First-principles data

Compound; Symmetry; System; Functional; Remark; Result
HfSiO4; -; S migration by the vacancy mechanism, zircon-type, on O's site, paired with a vacancy of O, charge 0; r2SCAN; "At the highest saddle the closed shell isn't the lowest electronic state; this method missed its lab check"; E_mig for diffusion in three dimensions 4.12 eV
Ba1 Fe1 Si3 (100) surface; I4mm, No. 107; thickness t = 10.6 Å; HSE06; doubtful; work function Φ 3.14 eV